Simulation summary

formula  symmetry  case  theory  remark  formation energy [eV/atom]  lab value
cubic K6Li16Au7  Fm-3m  -  r²SCAN  -  -0.25  -
Ni0.333Cu0.667Nb2O6  Pbcn  statistically disordered mixed crystal  r2SCAN+U  -  -2.56  -
hexagonal NbP  P6_3/mmc  -  r²SCAN  -  -0.74  -
Li3AgI4  I-42m  -  LDA  -  -1.22  -
tetragonal CsK2OCl  P4/mmm  -  r2SCAN+rVV10  -  -1.57  -
orthorhombic NbW3  Immm  -  r²SCAN  -  -0.05  -
orthorhombic Ca3Pd2Zn9  Immm  -  r²SCAN  -  -0.40  -
Co0.25Mg0.75CrO4  Cmcm  statistically disordered mixed crystal  r2SCAN+U  -  -2.05  -
Si(S0.111Se0.889)2  Ibam  statistically disordered mixed crystal  r2SCAN+rVV10  -  -0.52  -
CaFeSi2O6  C2/c  -  LDA  -  -2.80  formation enthalpy -2843.4 kJ/mol, or -2.947 eV/atom (hedenbergite, 298 K)
(O2)RuF5  Immm  -  r2SCAN+rVV10  -  -1.41  -
Ag2Zn9Al  P4/mmm  -  r²SCAN  -  0.02  -
tetragonal BaMgS2  P4/nmm  -  r2SCAN+rVV10  -  -2.02  -
tetragonal Sr2Pd4ZnSi3  P-4m2  -  r²SCAN  -  -0.73  -
YVO4  I41/amd  -  r2SCAN+D4  -  -3.33  -
tetragonal Mo3Cr5  P4/mmm  -  LAK  doubtful: it includes the strain energy of another functional's geometry  0.46  -
rhombohedral HfZrIrW3  R3m  -  r2SCAN+D3(BJ)  -  -0.30  -
tetragonal Ca2ZnSn  P4/mmm  -  HSE06  -  -0.46  -
monoclinic Ba2GaAl3S8  Pm  -  r²SCAN  -  -1.66  -
tetragonal Ag5CuCl8  I-4  -  r2SCAN+rVV10  -  -0.66  -
RbNaPb2Bi2  P3m1  -  PBEsol  -  -0.18  -
CdScS2  R-3m  -  PET-OMAD-S (machine-learned potential)  -  -1.20  -
cubic Y3CCl3  I4_132  -  r²SCAN  -  -1.83  -
orthorhombic BaIr2Ga5  Immm  -  PBEsol  -  -0.50  -